HSE06 run on Ba3V1.5Nb0.5O8 (R-3m), random solid solution finished: computed band gap with spin-orbit coupling = 5.43 eV, computed least direct gap = 5.65 eV, computed gap bowing = 1.17 eV
r2SCAN+rVV10 run on Cm2GeBr2 (P-3m1) finished: computed band gap with spin-orbit coupling = 0.34 eV
r2SCANh run on Sn7Ge15IrO44(PO4) (P1) finished: computed band gap with spin-orbit coupling = 1.75 eV, density = 5.18 g/cm³, energy above competing phases = 88 meV/atom
r²SCAN run on Ba8Pt2Ag3 (C2/m) finished: computed band gap with spin-orbit coupling = 0.00 eV
HSE06 run on silver gold antimonide Ag4AuSb (Pm) finished: computed band gap with spin-orbit coupling = 0.00 eV
HSE06 run on La2CuTe4 (P21) finished: computed band gap with spin-orbit coupling = 0.00 eV
r²SCAN run on Y2CoIrZn (Imm2) finished: computed band gap with spin-orbit coupling = 0.00 eV
r2SCAN+U run on Mn2PaO6 (I4/mmm) finished: computed band gap with spin-orbit coupling = 0.00 eV
r²SCAN run on Y-Sn compound Y5Sn4 (Pnma) finished: computed band gap with spin-orbit coupling = 0.00 eV
r²SCAN run on Sc2AuN (Cmcm) finished: computed band gap with spin-orbit coupling = 0.00 eV
r²SCAN run on Nb-Rh-Pt compound Nb14RhPt (Cmmm) finished: computed band gap with spin-orbit coupling = 0.00 eV
r²SCAN run on lanthanum platinum aluminum germanide LaPtAl2Ge (I4mm) finished: computed band gap with spin-orbit coupling = 0.00 eV
HSE06 run on Rh3Sb (Pm-3m) finished: computed band gap with spin-orbit coupling = 0.00 eV
r2SCAN+rVV10 run on potassium thallium arsenide KTlAs2 (Pm) finished: computed band gap with spin-orbit coupling = 0.00 eV
r²SCAN run on CsCl-type LiAu (Pm-3m) finished: computed band gap with spin-orbit coupling = 0.00 eV
r²SCAN run on iron cobalt platinum nitride Fe2CoPtN (P4/mmm) finished: computed band gap with spin-orbit coupling = 0.00 eV
r2SCANh run on Mg7ZnGe8As12P4 (P1) finished: computed band gap with spin-orbit coupling = 1.78 eV, density = 4.05 g/cm³, energy above competing phases = 16 meV/atom
r²SCAN run on Ca-Pd-Au compound CaPd3Au2 (P6/mmm) finished: computed band gap with spin-orbit coupling = 0.00 eV
HSE06 run on Sb0.042Y1.958O3 (Ia-3), random solid solution (remark: The cell didn't keep the structure that is given, since the atoms of one kind of site moved 0.13 Å together, so its values are those of a distorted form) finished: computed band gap with spin-orbit coupling = 3.97 eV
r²SCAN run on Ti3PtN (Imma) finished: computed band gap with spin-orbit coupling = 0.00 eV
r²SCAN run on Mg-Pd-Sn compound Mg4Pd5Sn (P4/mmm) finished: computed band gap with spin-orbit coupling = 0.00 eV
r2SCAN+rVV10 run on yttrium indium telluride YInTe2 (R-3m) finished: computed band gap with spin-orbit coupling = 0.00 eV
r²SCAN run on hafnium titanium niobium oxide Hf2TiNbO (P4/mmm) finished: computed band gap with spin-orbit coupling = 0.00 eV
HSE06 run on Ga-Bi compound GaBi (Cmcm) finished: computed band gap with spin-orbit coupling = 0.00 eV